Simulation summary

Within r2SCAN+rVV10, the (0 1 0) monoclinic C15H15Cl5Cu5N3S3 surface (space group Cm) (outermost layer H, subsurface H, CN, C2H2 and Cl) is found to have a surface LUMO depth below the bulk conduction band minimum of 0.43 eV and a mean in-plane tensile surface stress of 0.2 N/m.
the (1 1 0) monoclinic Sr5Ge2N6 surface (space group C2/c) (outermost layer N, subsurface Sr, GeN, Sr, N and Sr) was studied in r²SCAN, where its surface LUMO depth below the bulk conduction band minimum equals 0.66 eV and its mean in-plane tensile surface stress equals -0.3 N/m.
Within r²SCAN, the (1 1 0) orthorhombic SnAl4O7 surface (space group Pmn2_1) (outermost layer O, subsurface Sn) is found to have a surface LUMO depth below the bulk conduction band minimum of 0.32 eV and a mean in-plane tensile surface stress of -0.3 N/m.
Within r2SCAN+rVV10, the (1 1 0) orthorhombic PdK2P2 surface (space group Cmcm) (outermost layer K, subsurface P) is found to have a surface LUMO depth below the bulk conduction band minimum of 0.18 eV and a mean in-plane tensile surface stress of 0.2 N/m.
Within r²SCAN, the (100) surface of Sr2Cu3O5 (space group Cmmm) (ending in Sr2Cu3O5 over Sr2Cu3O5) is found to have a surface LUMO depth below the bulk conduction band minimum of 0.13 eV and a mean in-plane tensile surface stress of 2.3 N/m.
the (1 1 0) cubic BiNiDy surface (space group F-43m) (outermost layer BiNiDy, subsurface BiNiDy) was studied in r²SCAN (remark: 4f levels left out), where its surface LUMO depth below the bulk conduction band minimum equals 0.10 eV and its mean in-plane tensile surface stress equals 1.1 N/m.
the (11-20) hexagonal BeLiSb surface (space group P6_3mc) (outermost layer BeLiSb, subsurface BeLiSb) was studied in r²SCAN, where its surface LUMO depth below the bulk conduction band minimum equals 0.54 eV and its mean in-plane tensile surface stress equals 0.4 N/m.
Within r²SCAN, the (101) surface of Ba2ZnF6 (space group I4/mmm) (ending in half a plane of F over Ba) is found to have a surface LUMO depth below the bulk conduction band minimum of 0.23 eV and a mean in-plane tensile surface stress of 0.0 N/m.
the (0001) trigonal CoAs2O6 surface (space group P-31m) (outermost layer half a layer of Co, subsurface 3 O) was studied in r2SCAN+U, where its surface LUMO depth below the bulk conduction band minimum equals 0.11 eV and its mean in-plane tensile surface stress equals -2.5 N/m.